DFT results

At the r2SCAN + SOC level, PdCaP$_{2}$O$_{7}$ (space group No. 74) shows a VB spin splitting of 0.00 meV, a coefficient α of the SOC-induced valence-band spin splitting of 0.00 eV Å, a spin splitting Δ$_{CB}$ of 0.00 meV and a conduction-band spin-splitting constant α of 0.00 eV Å.
At the r2SCAN + SOC level, barium lead fluoride (BaPbF$_{4}$) (space group No. 123) shows a VB spin splitting of 0.00 meV, a coefficient α of the SOC-induced valence-band spin splitting of 0.00 eV Å, a spin splitting Δ$_{CB}$ of 0.00 meV and a conduction-band spin-splitting constant α of 0.00 eV Å.
At the r2SCAN + SOC level, yttrium silver molybdenum oxide (YAgMo$_{2}$O$_{8}$) (space group No. 2) shows a VB spin splitting of 0.00 meV, a coefficient α of the SOC-induced valence-band spin splitting of 0.00 eV Å, a spin splitting Δ$_{CB}$ of 0.00 meV and a conduction-band spin-splitting constant α of 0.00 eV Å.
At the r2SCAN + SOC level, RhPoCl (space group No. 12) shows a VB spin splitting of 0.00 meV, a coefficient α of the SOC-induced valence-band spin splitting of 0.00 eV Å, a spin splitting Δ$_{CB}$ of 0.00 meV and a conduction-band spin-splitting constant α of 0.00 eV Å.
According to r2SCAN + SOC, monoclinic SnLi$_{2}$O$_{3}$ (space group No. 15) has a VB spin splitting of 0.00 meV, a coefficient α of the SOC-induced valence-band spin splitting of 0.00 eV Å, a spin splitting Δ$_{CB}$ of 0.00 meV and a conduction-band spin-splitting constant α of 0.00 eV Å.
At the r2SCAN + SOC level, CsSr2GaO4 (space group Cmcm) shows a VB spin splitting of 0.00 meV, a coefficient α of the SOC-induced valence-band spin splitting of 0.00 eV Å, a spin splitting Δ$_{CB}$ of 0.00 meV and a conduction-band spin-splitting constant α of 0.00 eV Å.
According to r2SCAN + SOC, Be$_{2}$KAsH$_{2}$ (space group No. 63) has a VB spin splitting of 0.00 meV, a coefficient α of the SOC-induced valence-band spin splitting of 0.00 eV Å, a spin splitting Δ$_{CB}$ of 0.00 meV and a conduction-band spin-splitting constant α of 0.00 eV Å.
According to r2SCAN + SOC, lanthanum yttrium telluride (La$_{3}$YTe$_{6}$) (space group No. 14) has a VB spin splitting of 0.00 meV, a coefficient α of the SOC-induced valence-band spin splitting of 0.00 eV Å, a spin splitting Δ$_{CB}$ of 0.00 meV and a conduction-band spin-splitting constant α of 0.00 eV Å.
At the r2SCAN + SOC level, GeSi2As4 (space group I-42m) shows a VB spin splitting of 0.00 meV, a spin splitting Δ$_{CB}$ of 0.00 meV and a conduction-band spin-splitting constant α of 0.11 eV Å.
According to r2SCAN + SOC, C$_{22}$H$_{42}$ (space group No. 2) has a VB spin splitting of 0.00 meV, a coefficient α of the SOC-induced valence-band spin splitting of 0.00 eV Å, a spin splitting Δ$_{CB}$ of 0.00 meV and a conduction-band spin-splitting constant α of 0.00 eV Å.
According to r2SCAN + SOC, rubidium copper cadmium sulfide (RbCuCdS$_{2}$) (space group No. 67) has a VB spin splitting of 0.00 meV, a coefficient α of the SOC-induced valence-band spin splitting of 0.00 eV Å, a spin splitting Δ$_{CB}$ of 0.00 meV and a conduction-band spin-splitting constant α of 0.00 eV Å.
According to r2SCAN + SOC, ordered InGa$_{0.5}$Al$_{0.5}$Se$_{3}$ (space group No. 15) has a VB spin splitting of 0.00 meV, a coefficient α of the SOC-induced valence-band spin splitting of 0.00 eV Å, a spin splitting Δ$_{CB}$ of 0.00 meV and a conduction-band spin-splitting constant α of 0.00 eV Å.